Calculations on Pd₄Pt₅ in Immm with DFT (r2SCAN) yield a spin polarisation at the Fermi level of -20 %.

Calculations on Ba₃O₉OsRu₂ in R3̄m with DFT (r2SCAN) yield a spin polarisation at the Fermi level of -43 %.

With r²SCAN+U, we obtain for CeO₆SrTi₂ in I4̄2m a spin polarisation at the Fermi level of -91 %.

With r²SCAN+rVV10, we obtain for BaCeBeSe4 in P21/m a spin polarisation at the Fermi level of 81 %.